DFT results

Calculations on ordered Mg$_{0.8}$Cd$_{0.2}$Se (P3m1, no. 156) with r²SCAN+rVV10 and r²SCAN (remark: signs depend on the cell's orientation) yield a piezoelectric charge coefficient d15 of 10.7 pC/N, a piezoelectric charge coefficient d22 of -0.3 pC/N, a piezoelectric charge coefficient d31 of 5.0 pC/N and a piezoelectric charge coefficient d33 of -10.5 pC/N.

Calculations on ZnCdSn2P2As2 (C2) (+2% uniaxial strain along [001]) with r2SCAN meta-GGA yield a calculated minimum vertical band gap of 0.457 eV.